1. TiV3(PO4)6 [R3]: r2SCAN+U Ti 3d electron count per atom (filled states) 1.8, band center ε_3d − E_VBM of occupied Ti states -4.90 eV, V 3d electron count per atom (filled states) 2.8, band center ε_3d − E_VBM of occupied V states -4.90 eV, P 3p electron count per atom (filled states) 1.0, band center ε_3p − E_VBM of occupied P states -6.21 eV
2. orthorhombic ScTi5In6 [Immm]: DFT (r2SCAN) Sc 3d electron count per atom (filled states) 2.0, Sc 3d-band center vs. E_F (occupied states) -1.76 eV, Ti 3d electron count per atom (filled states) 2.9, Ti 3d-band center vs. E_F (occupied states) -1.49 eV, In 5s electron count per atom (filled states) 1.1, In 5s-band center vs. E_F (occupied states) -6.34 eV
3. tetragonal CaRh4Si3 [P4/mmm]: DFT (r2SCAN) Rh 4d electron count per atom (filled states) 8.4, Rh 4d-band center vs. E_F (occupied states) -2.86 eV, Si 3p electron count per atom (filled states) 2.8, Si 3p-band center vs. E_F (occupied states) -3.86 eV
4. monoclinic C10H19Br2N3 [P21]: r2SCAN+rVV10 Br 4p electron count per atom (filled states) 5.7, band center ε_4p − E_VBM of occupied Br states -0.47 eV
5. orthorhombic ThCo2GeC [Cmcm]: DFT (r2SCAN) Th 6d electron count per atom (filled states) 2.7, Th 5f electron count per atom (filled states) 0.6, Th 5f-band center vs. E_F (occupied states) -2.42 eV, Co 3d electron count per atom (filled states) 7.8, Co 3d-band center vs. E_F (occupied states) -2.42 eV, Ge 4s electron count per atom (filled states) 1.4
6. trigonal K2Ca2Si2O7 [P-31m]: DFT (r2SCAN) K 3p electron count per atom (filled states) 6.0, band center ε_3p − E_VBM of occupied K states -12.13 eV, Si 3p electron count per atom (filled states) 0.9, band center ε_3p − E_VBM of occupied Si states -3.40 eV, O 2p electron count per atom (filled states) 5.3, band center ε_2p − E_VBM of occupied O states -1.83 eV
7. orthorhombic Y3RhIr2Zn2Sn [Amm2]: DFT (r2SCAN) Y 4d electron count per atom (filled states) 2.1, Y 4d-band center vs. E_F (occupied states) -2.71 eV, Rh 4d electron count per atom (filled states) 8.6, Rh 4d-band center vs. E_F (occupied states) -2.39 eV, Ir 5d electron count per atom (filled states) 8.3, Ir 5d-band center vs. E_F (occupied states) -2.47 eV
8. monoclinic CdMnH2F8 [C2/m]: r2SCAN+U+rVV10 F 2p electron count per atom (filled states) 5.6, band center ε_2p − E_VBM of occupied F states -2.34 eV
9. α-KErW2O8: DFT (r2SCAN) O 2p electron count per atom (filled states) 4.8, band center ε_2p − E_VBM of occupied O states -2.04 eV
10. C16H28Cl6MnN4 [P-1]: r2SCAN+rVV10 N 2p electron count per atom (filled states) 3.7, band center ε_2p − E_VBM of occupied N states -8.72 eV, H 1s electron count per atom (filled states) 0.6, band center ε_1s − E_VBM of occupied H states -6.99 eV, Mn 3d electron count per atom (filled states) 5.2, band center ε_3d − E_VBM of occupied Mn states -2.00 eV
11. triclinic Pd13Sb2 [P-1]: DFT (r2SCAN) Pd 4d electron count per atom (filled states) 9.4, Pd 4d-band center vs. E_F (occupied states) -2.57 eV, Sb 5s electron count per atom (filled states) 1.5, Sb 5s-band center vs. E_F (occupied states) -10.36 eV, Sb 5p electron count per atom (filled states) 3.0, Sb 5p-band center vs. E_F (occupied states) -4.85 eV
12. triclinic C13H8AgF3N2O3S2 [P-1]: r2SCAN+rVV10 F 2p electron count per atom (filled states) 5.1, band center ε_2p − E_VBM of occupied F states -6.67 eV
13. monoclinic Y2CuPdO6 [P21/c]: r2SCAN+U Y 4d electron count per atom (filled states) 1.2, band center ε_4d − E_VBM of occupied Y states -3.34 eV, Cu 3d electron count per atom (filled states) 9.2, band center ε_3d − E_VBM of occupied Cu states -3.77 eV, Pd 4d electron count per atom (filled states) 7.9, band center ε_4d − E_VBM of occupied Pd states -3.87 eV
14. rhombohedral Na2Pd3In [R-3m]: DFT (r2SCAN) Pd 4d electron count per atom (filled states) 9.5, Pd 4d-band center vs. E_F (occupied states) -2.42 eV, In 5s electron count per atom (filled states) 1.3, In 5s-band center vs. E_F (occupied states) -5.89 eV, In 5p electron count per atom (filled states) 2.1, In 5p-band center vs. E_F (occupied states) -2.66 eV
15. orthorhombic Y2MnCo2 [Immm]: DFT (r2SCAN) Y 4d electron count per atom (filled states) 2.2, Y 4d-band center vs. E_F (occupied states) -1.91 eV, Mn 3d electron count per atom (filled states) 5.6, Mn 3d-band center vs. E_F (occupied states) -2.54 eV, Co 3d electron count per atom (filled states) 7.9, Co 3d-band center vs. E_F (occupied states) -1.79 eV
16. monoclinic BaAgAuF6 [C2]: DFT (r2SCAN) F 2p electron count per atom (filled states) 5.7, band center ε_2p − E_VBM of occupied F states -4.16 eV
17. Rb2CuI2Cl2 [Cmce]: r2SCAN+U+rVV10 Cl 3p electron count per atom (filled states) 5.6, band center ε_3p − E_VBM of occupied Cl states -2.33 eV
18. BaSrInNbO6 [F-43m]: DFT (r2SCAN) Nb 4d electron count per atom (filled states) 2.6, band center ε_4d − E_VBM of occupied Nb states -3.36 eV, O 2p electron count per atom (filled states) 5.1, band center ε_2p − E_VBM of occupied O states -1.78 eV
19. orthorhombic Rb2CmCl5 [Pnma]: r2SCAN+rVV10 Rb 4p electron count per atom (filled states) 6.0, band center ε_4p − E_VBM of occupied Rb states -8.35 eV, Cm 6d orbital occupancy per atom 1.7, Cm 5f orbital occupancy per atom 7.1, mean energy of filled Cm 5f states referenced to the top of the valence band -1.16 eV, Cl 3p electron count per atom (filled states) 5.5
20. tetragonal Ba8Bi5At [I-4]: r2SCAN+rVV10 Ba 5p electron count per atom (filled states) 6.0, band center ε_5p − E_VBM of occupied Ba states -13.73 eV, Bi 6s electron count per atom (filled states) 1.8, band center ε_6s − E_VBM of occupied Bi states -9.44 eV, Bi 6p electron count per atom (filled states) 4.9, band center ε_6p − E_VBM of occupied Bi states -0.95 eV
21. C7H6Cl2OS [P212121]: r2SCAN+rVV10 S 3p electron count per atom (filled states) 2.7, band center ε_3p − E_VBM of occupied S states -4.93 eV, Cl 3p electron count per atom (filled states) 5.1, band center ε_3p − E_VBM of occupied Cl states -3.16 eV
22. BaLaIn2Sn2 [P-3m1]: DFT (r2SCAN) In 5s electron count per atom (filled states) 1.3, In 5s-band center vs. E_F (occupied states) -5.26 eV, In 5p electron count per atom (filled states) 2.3, In 5p-band center vs. E_F (occupied states) -2.30 eV, Sn 5s electron count per atom (filled states) 1.3, Sn 5s-band center vs. E_F (occupied states) -7.46 eV
23. monoclinic RbK3In2Br6 [C2/m]: r2SCAN+rVV10 Rb 4p electron count per atom (filled states) 6.0, band center ε_4p − E_VBM of occupied Rb states -9.97 eV, K 3p electron count per atom (filled states) 6.0, band center ε_3p − E_VBM of occupied K states -12.72 eV, In 5s electron count per atom (filled states) 1.9, band center ε_5s − E_VBM of occupied In states -2.17 eV
24. tetragonal Pt6ZnGa [P4/mmm]: DFT (r2SCAN) Ga 4p electron count per atom (filled states) 2.2, Ga 4p-band center vs. E_F (occupied states) -4.97 eV